Simulation summary

- Ga2ScB2N5 in R3m, on the lattice of Ga2AlB2N5: hybrid DFT (HSE06) theoretical minimum direct band gap 3.993 eV, optical transition energy (median) 9.709 eV